{"compound": "BaLa2Cu2O6", "space_group": "I4/mmm", "method": "PBEsol", "unit-cell volume (22 atoms) [Å³]": 302.6}
{"compound": "ordered Mg₀.₅Cd₀.₅Se₀.₇₅Te₀.₂₅", "space_group": "No. 156", "method": "PBE", "unit cell volume [Å³]": 240.5, "number of atoms in the cell": 8}
{"compound": "Ni8GaGe2", "space_group": "Immm", "method": "r2SCAN", "volume of the conventional unit cell [Å³]": 254.5, "number of formula units Z": 2}
{"compound": "WSCl₄", "space_group": "No. 2", "method": "r²SCAN+rVV10", "unit cell volume (12 atoms) [Å³]": 307.0}
{"compound": "ZrSn(BO₃)₂", "space_group": "No. 148", "method": "r²SCAN+rVV10", "volume of the conventional unit cell (hexagonal axes) [Å³]": 360.3, "number of formula units Z": 3}
{"compound": "NiHg", "space_group": "No. 221", "method": "SCAN", "volume of the conventional unit cell [Å³]": 29.80, "number of formula units Z": 1, "volume per atom [Å³]": 14.90}
{"compound": "Y₂SnSe₅", "space_group": "No. 15", "method": "r²SCAN+rVV10", "volume of the unit cell [Å³]": 794.2, "number of formula units Z": 4, "volume per atom [Å³]": 24.82}
{"compound": "Li₆Ni₂CuN₃", "space_group": "No. 12", "method": "r2SCAN", "unit cell volume (Z = 2) [Å³]": 254.6, "volume per atom [Å³]": 10.61}
{"compound": "Ta₅Nb₄Pd", "space_group": "No. 123", "method": "PBEsol", "unit-cell volume [Å³]": 173.0, "number of formula units Z": 1}
{"compound": "Pd6AlSnSi", "space_group": "P-6", "method": "PBEsol", "cell volume [Å³]": 134.8, "number of formula units Z": 1}
{"compound": "Y₂Co₇", "space_group": "No. 166", "method": "r2SCAN", "volume of the conventional unit cell (hexagonal axes) [Å³]": 776.5, "number of atoms in the cell": 54}
{"compound": "matlockite-type CaFCl", "method": "PET-OMat-S (machine-learned potential)", "unit cell volume (6 atoms) [Å³]": 106.0}
{"compound": "MoNiB₂", "space_group": "No. 62", "method": "PBEsol", "unit cell volume (Z = 4) [Å³]": 146.2, "volume per atom [Å³]": 9.136}
{"compound": "ScSbO4", "space_group": "C2/c", "method": "HSE06", "unit-cell volume [Å³]": 268.6, "number of atoms in the cell": 24}
{"compound": "HfIn₃N₄", "space_group": "No. 221", "method": "GFN1-xTB (tight binding)", "cell volume [Å³]": 116.7, "number of atoms in the cell": 8, "volume per atom [Å³]": 14.58}
{"compound": "CuAgZnSiS2Te2", "space_group": "C2", "method": "PBEsol", "volume of the conventional unit cell [Å³]": 366.6, "number of atoms in the cell": 16}